TiNiCuAl in F-43m, cubic, P = 4 GPa / PET-OMAD-S (machine-learned potential) / lowest optical phonon frequency at Γ (imaginary shown as negative): 132.9 1/cm
B2 FeSi, (110) biaxial strain, ε = -2% / CHGNet 0.3.0 (machine-learned potential) / lowest optical phonon frequency at Γ (imaginary shown as negative): 70.38 1/cm
Fr2K6Te3Se in Fmm2, orthorhombic, lattice parameters set to Fr2Rb6Te3Se values / GGA-PBEsol / lowest optical phonon frequency at Γ (imaginary shown as negative): 12.55 1/cm / ⟨ε_∞⟩: 3.633 / directionally averaged long-wavelength refractive index: 1.906
Nb2Fe3Co in R-3m, rhombohedral / HSE03 (remark: doubtful) / lowest optical phonon frequency at Γ (imaginary shown as negative): 155.5 1/cm
CaCo2Ge2 in I4/mmm, tetragonal, lattice parameters set to BaCo2Ge2 values / HSEsol / lowest optical phonon frequency at Γ (imaginary shown as negative): 91.29 1/cm
Sc2CoAlO6 in R3, rhombohedral / SevenNet-l3i5 (machine-learned potential) / lowest optical phonon frequency at Γ (imaginary shown as negative): 135.7 1/cm
Ta3Ru2CN4 in P3m1, trigonal / GGA-PBEsol / lowest optical phonon frequency at Γ (imaginary shown as negative): -165.2 1/cm
BaMn2Sb2 in I4/mmm, +2% uniaxial strain along [100] / r²SCAN (remark: not the ground state; doubtful) / lowest optical phonon frequency at Γ (imaginary shown as negative): 65.87 1/cm
Mn2CoZn in P4mm, +1.5% biaxial strain in the (100) plane, other dimensions held / r²SCAN / lowest optical phonon frequency at Γ (imaginary shown as negative): 149.6 1/cm
Al5P2As2Sb in R3m, rhombohedral / r²SCAN / lowest optical phonon frequency at Γ (imaginary shown as negative): 49.68 1/cm / mean phonon thermal conductivity κ_ph at a temperature of 300 K: 35.99 W m-1 K-1 / phonon thermal conductivity perpendicular to the c-axis at 300 K: 44.55 W m-1 K-1 / average κ_L at 300 K (isotopically pure): 36.33 W m-1 K-1
WGe in P213 / HSE06 / lowest optical phonon frequency at Γ (imaginary shown as negative): 52.51 1/cm
Mg2HgZn2O5 in R3m, rhombohedral, P = 6 GPa / CHGNet 0.3.0+D3(BJ) (machine-learned potential) / lowest optical phonon frequency at Γ (imaginary shown as negative): -29.81 1/cm
LiAsSe2 in R3m, rhombohedral / PET-OMAD-S (machine-learned potential) / lowest optical phonon frequency at Γ (imaginary shown as negative): 67.54 1/cm
Ba2LuAgO4 in P4/mmm, tetragonal / GGA-PBEsol (remark: doubtful: two programs disagree under PBEsol) / lowest optical phonon frequency at Γ (imaginary shown as negative): 27.72 1/cm
Ga2SeI4 in I4/mmm, tetragonal / PET-OMAD-S (machine-learned potential) / lowest optical phonon frequency at Γ (imaginary shown as negative): 18.56 1/cm
Sn2Ge2S3Se in Cm, monoclinic, biaxially strained by +2% in the (001) plane, cell otherwise fixed / r²SCAN (remark: doubtful: it relaxed to a cell whose proportions differ from the given one's by over 8%) / lowest optical phonon frequency at Γ (imaginary shown as negative): 50.50 1/cm